First-principles data

compound & space group & case & experiment & theory & remark & result \\
\hline
hexagonal MoTe$_{2}$ & P-6m2, no. 187 & - & MoTe2 (hexagonal, P63/mmc): density = 7.7 g/cm³ (298 K) & r2SCAN+rVV10 & elastically unstable & density 6.87 g/cm³ \\
amorphous Sb–Se (51 at.% Sb and 49 at.% Se) & - & - & - & r2SCAN+rVV10 & a learned potential made the glass & density 5.466 g/cm³; Young modulus 22.599 GPa; mean coordination number 2.673; mean nearest-neighbour bond distance 2.707 Å; energy of formation -0.123 eV atom⁻¹ \\
tetragonal La$_{2}$Lu$_{2}$SiGeO & P4/mmm, no. 123 & 2:2 superlattice & - & DFT (r2SCAN) & - & density 7.607 g/cm³; average nearest-neighbor distance 2.634 Å; lattice parameter a 4.478 Å; lattice parameter c 16.21 Å; average distance d$_{avg}$ from Ge to the 9 nearest atoms 3.161 Å; average distance d$_{avg}$ from Si to the 9 nearest atoms 3.149 Å \\
tetragonal Sc$_{3}$Ir$_{2}$Zn & P4/mmm, no. 123 & - & - & DFT-PBEsol & - & density 9.628 g/cm³; average nearest-neighbor distance 2.774 Å; lattice parameter a 3.171 Å; lattice parameter c 10.03 Å; avg. NN distance at the Ir site (8 neighbors) 2.768 Å \\
Au4Ga3Sn & Pmm2 & - & - & DFT (r2SCAN) & - & density 12.2 g/cm³ \\
orthorhombic Fe$_{5}$Pt$_{6}$Al & Cmmm, no. 65 & - & - & DFT (r2SCAN) & - & density 14.6 g/cm³ \\
monoclinic AlV$_{3}$O$_{6}$F$_{2}$ & C2/m, no. 12 & - & - & r2SCAN+U & - & density 4.14 g/cm³; energy relative to competing phases 11 meV per atom \\
cubic Ni$_{3}$PdSi$_{8}$ & Pm-3m, no. 221 & - & - & DFT (r2SCAN) & - & density 5.087 g/cm³; average nearest-neighbor distance 2.361 Å; lattice parameter a 5.491 Å; average distance d$_{avg}$ from Ni to the 8 nearest atoms 2.353 Å; average distance d$_{avg}$ from Pd to the 8 nearest atoms 2.456 Å \\
amorphous Si74Ba20Zr6 oxynitride with 63% N & - & - & - & r2SCAN+rVV10 & a learned potential made the glass & density 3.766 g/cm³; Young modulus 120 GPa; average coordination number of the cations 4.86; mean nearest-neighbour bond distance 2.136 Å; energy of formation -1.87 eV atom⁻¹ \\
monoclinic CaMn$_{2}$AsO$_{4}$ & C2, no. 5 & - & - & r2SCAN+U & - & density 4.43 g/cm³ \\
monoclinic TbTiTaN$_{4}$ & P2$_{1}$/c, no. 14 & - & - & DFT (r2SCAN) & - & density 9.13 g/cm³; energy relative to competing phases 1 meV per atom \\
orthorhombic ScNbRu & Pmmm, no. 47 & - & - & DFT (r2SCAN) & - & density 7.656 g/cm³; average nearest-neighbor distance 2.760 Å; lattice parameter a 4.465 Å; unit cell dimension b 4.580 Å; lattice parameter c 10.14 Å; average first-shell bond length around the Nb site 2.939 Å \\
triclinic Co$_{16}$MnGe$_{7}$O$_{32}$ & P1, no. 1 & - & - & hybrid DFT (HSE06) & - & density 5.80 g/cm³ \\
monoclinic Ba$_{3}$PdIn$_{2}$ & C2/c, no. 15 & - & - & DFT (r2SCAN) & - & density 5.44 g/cm³; energy relative to competing phases 42 meV per atom; atomization energy per atom 3.04 eV atom⁻¹; DOS(E$_{F}$) 0.65 per eV per atom \\
cubic VMn$_{3}$Co$_{8}$Si$_{4}$ & Pm-3m, no. 221 & - & - & DFT (r2SCAN) & - & density 7.54 g/cm³; energy relative to competing phases -3 meV per atom; atomization energy per atom 4.93 eV atom⁻¹; DOS(E$_{F}$) 0.25 per eV per atom \\
orthorhombic Ni$_{5}$Ga$_{6}$ & Immm, no. 71 & - & - & DFT (r2SCAN) & - & density 8.51 g/cm³; energy relative to competing phases 43 meV per atom; atomization energy per atom 4.03 eV atom⁻¹; DOS(E$_{F}$) 0.40 per eV per atom \\